r²SCAN+rVV10 run on C10H12FeN6O2PdS4 (space group P-1) finished: total magnetic moment per atom = 0.0 Bohr magnetons per atom
r²SCAN run on Pd2MnIn (space group Pmmm) finished: total magnetic moment per atom = 0.0 Bohr magnetons per atom
r²SCAN run on SrLa2Au (space group P4mm) finished: total magnetic moment per atom = 0.3 Bohr magnetons per atom
r²SCAN run on Cu5F8 (space group C2/m) finished: total magnetic moment per atom = 0.2 Bohr magnetons per atom